DFT results

Q: What does r²SCAN+rVV10 give for C10H18BF3NO3PS in No. 2?
A: The computed Eg^dir is 3.71 eV.

Q: What does r²SCAN with spin–orbit coupling give for AgCd2GaSe4 in No. 121 (remark: The undoped crystal's own electrons and holes change the coefficient by 10 μV/K or more up to 10¹⁸ per cm³ at 900 K, and the second set's often at heavier doping and lower temperature too. Those values hang on the gap, and on giving electrons and holes the same relaxation time. r2SCAN usually makes a gap too narrow. HSE06 gives these bands a gap of 1.39 eV)?
A: The intrinsic Seebeck coefficient along the a axis at 600 K is -582 uV/K, the intrinsic Seebeck coefficient along the a axis at 900 K is -398 uV/K, the thermoelectric power of the undoped crystal parallel to the c axis at 600 K is -555 uV/K and the thermoelectric power of the undoped crystal parallel to the c axis at 900 K is -390 uV/K.

Q: What does DFT-r2SCAN give for Sc3ZrPd4 in R-3m?
A: The hyperbolic spectral bandwidth Δ(ħω) is 0.00 eV and the interband ε2 averaged over 800–2500 nm is 17.

Task: estimate the r²SCAN+rVV10 result for Na3Ba4SiO in No. 140.
Answer: total magnetic moment per atom 0.1 Bohr magnetons per atom

Task: estimate the DFT-r2SCAN result for the (0 0 1) surface plane of MgHf2In3 in No. 65 (terminated by half a layer of MgIn2, with Hf2In beneath).
Answer: isotropic part of the surface stress tensor (positive for tension) 1.9 N/m

Q: What does r²SCAN+rVV10 give for RbTmS2 in No. 166 (calculated at 600 K)?
A: The median mean free path of heat carriers is 13 nm, the median group velocity of heat-carrying phonons is 2.0 km/s and the median τph (heat carriers) is 6.3 ps.

Q: What does DFT-r2SCAN give for ScPd2Al in No. 123?
A: The ⟨V_Bader⟩(Sc) is 10.5 Å³, the ⟨V_Bader⟩(Pd) is 22.9 Å³ and the ⟨V_Bader⟩(Al) is 7.9 Å³.

Task: estimate the DFT-HSE06 result for ScAuO2 in No. 194 (+1% (0001) biaxial strain).
Answer: computed energy gap 3.0 eV

Q: What does DFT-r2SCAN give for Ni8IrPt2 in No. 2?
A: The worst-axis ρ0λ is 11.3 ×10⁻¹⁶ Ω m² and the spin polarization of the current is 35 %.

Task: estimate the r²SCAN with spin–orbit coupling result for LaFe2Ga2C in No. 123.
Answer: iron orbital moment m_orb for S ∥ c 0.029 Bohr magnetons, carbon orbital moment m_orb for S ∥ c -0.004 Bohr magnetons, Fe orbital moment for magnetization along the a axis 0.057 Bohr magnetons, Ga orbital moment for magnetization along the a axis 0.000 Bohr magnetons and C orbital moment for magnetization along the a axis 0.000 Bohr magnetons

Task: estimate the DFT-r2SCAN result for Ag5AuF6 in C2/m.
Answer: E_f -1.1 eV per atom

Q: What does TM give for stibnite Sb2S3 (strained +0.75% in shear between [001] and [010])?
A: The hole eff. mass (directional harmonic avg.) is 0.800 m_e.

Q: What does DFT-r2SCAN give for Ca3InO in No. 221?
A: The absorption cross section per unit volume of a small sphere in water from 400 to 700 nm is 13 μm²/μm³ and the absorption cross section per unit volume of a small sphere in water from 700 to 1350 nm is 18 μm²/μm³.

Q: What does DFT-r2SCAN give for Zn2InSn2 in No. 127?
A: The Zn 3d projected DOS at the Fermi level (states/eV per Zn atom) is 0.009, the In 5s projected DOS at the Fermi level (states/eV per In atom) is 0.12, the In 5p projected DOS at the Fermi level (states/eV per In atom) is 0.30, the Sn 5s projected DOS at the Fermi level (states/eV per Sn atom) is 0.065 and the Sn 5p projected DOS at the Fermi level (states/eV per Sn atom) is 0.42.

Task: estimate the r²SCAN+D3(BJ)-ATM result for K3YNb2O8 in No. 164.
Answer: average volume per atom 17 Å³/atom

Q: What does DFT-r2SCAN give for the (1 0 0) surface plane of Cu3In in No. 139 (5.7 Å thick film) (remark: doubtful)?
A: The average DOS within approximately ±0.2 eV of the Fermi level is 0.324 states/eV per atom.